Computed values

| compound | symmetry | case | theory | remark | result |
|---|---|---|---|---|---|
| monoclinic Pb₂As₃O₆Br(102) surface | P2₁/m, monoclinic | Pb-terminated, with O beneath, from the bulk band edges | HSE06 | - | surface ionisation energy 6.09 eV |
| monoclinic Ca₃Tl₂Br₈ | C2/m, monoclinic | - | r2SCAN+rVV10 | - | conduction-band density-of-states effective mass 0.68 m₀; effective density of states in the conduction band at room temperature 1.4e+19 per cm³; gap to the next-higher conduction band 0.18 eV; hole effective mass m_p* 2.2 m₀; m_h* (DOS) 3.4 m₀; VB effective density of states at room temperature 1.5e+20 per cm³ |
| Rb3K3CrBr8 | C2/m | - | r2SCAN+U+rVV10 shifted to the HSE06 gap | - | refractive index n at 589 nm for polarisation normal to (100) 1.59; index of refraction for b-polarized light (589 nm) 1.61; c-axis refractive index at 589 nm 1.62 |
| tetragonal In₂Ag₄La | I4/mmm, tetragonal | - | r2SCAN+SOC | - | formation energy per atom -0.26 eV/atom |
| LuScSe2 | R3m | - | PBEsol | - | ρ(300 K) 43.9 μΩ cm |
| rhombohedral Fe₈TaTi₃ | R3m, rhombohedral | - | r2SCAN | - | magnetic moment at the Ta site -0.58 μ_B |
| HfNCl on SnSe2 | - | - | r2SCAN+rVV10 with HSE06 band edges | - | CBO (HfNCl relative to SnSe₂) 0.962 eV |
| cubic Mn₂CuSe₄ | Fd3̄m, cubic | - | r2SCAN | - | bulk modulus 72 GPa |
| In₀.₅₈Sn₀.₃₃Ga₀.₀₉O₁.₆₆₅ glass | - | - | r2SCAN+rVV10 | a learned potential made the glass | Cahill-Pohl minimum thermal conductivity at room temperature 0.92 W/m·K; Cahill minimum lattice thermal conductivity κ_min at high temperature 1.0 W/m·K; longitudinal acoustic velocity 5.09 km/s; shear wave velocity 2.57 km/s |
| monoclinic Cu₅Si₂ | P2₁/m, monoclinic | - | r2SCAN | - | net magnetization 0.00 μB/atom |
| rhombohedral Pt₉Mg₂Y | R3̄m, rhombohedral | - | r2SCAN | - | ε_2^inter(3 eV) 12; ε_2^inter(5 eV) 6.2 |
| Ta5ReSi2 | P-4m2 | - | r2SCAN | - | net magnetization 0.00 μB/atom |